First-principles data

Within r2SCAN+rVV10, Bi1 Rb1 Se2 (R-3m, rhombohedral) is found to have a unit cell volume (hexagonal axes, Z = 3) of 379.7 Å³.

Ni1 Pd1 V6 (Pm-3, cubic) was studied in r2SCAN, where its unit cell volume (Z = 1) equals 105.4 Å³.

Within HSE06+D3, indium sulfide bromide (InSBr) (Pmn21, orthorhombic) is found to have a unit cell volume of 183.8 Å³, a number of formula units Z of 2 and a volume per atom of 30.63 Å³.

Within r2SCAN+SOC, Ca2 In2 Zn1 (C2/m, monoclinic) is found to have a unit cell volume of 532.9 Å³, a number of formula units Z of 4 and a volume per atom of 26.64 Å³.

Au2 Se4 Sn1 Sr1 (I222, orthorhombic) was studied in PBEsol, where its unit cell volume equals 432.7 Å³ and its number of atoms in the cell equals 16.

Within r2SCAN, Ag1 As2 Eu2 H2 In1 (P-4m2, tetragonal) is found to have a unit cell volume of 152.1 Å³ and a number of formula units Z of 1.

Hg1 In1 S1 (P4/mmm, tetragonal) was studied in PBE, where its unit cell volume equals 87.94 Å³, its number of atoms in the cell equals 3 and its volume per atom equals 29.31 Å³.

Within rev-vdW-DF2, As2 S2 Se1 (R3m, rhombohedral) is found to have a unit cell volume (hexagonal axes, Z = 3) of 318.7 Å³.

Pb1 Te3 (P4/mmm, tetragonal) was studied in r2SCAN+rVV10, where its unit cell volume (Z = 1) equals 132.4 Å³.

S1 Se1 Sn4 Te2 (Pmm2, orthorhombic) was studied in r2SCAN, where its unit cell volume equals 237.1 Å³ and its number of formula units Z equals 1.

Within EAM (force field), Ag3 Co1 (Pmmm, orthorhombic) is found to have a unit cell volume of 62.59 Å³, a number of formula units Z of 1 and a volume per atom of 15.65 Å³.

Within PET-OMat-S (machine-learned potential), As1 O1 Si1 V1 (Pmma, orthorhombic) is found to have a unit cell volume of 120.1 Å³, a number of atoms in the cell of 8 and a volume per atom of 15.01 Å³.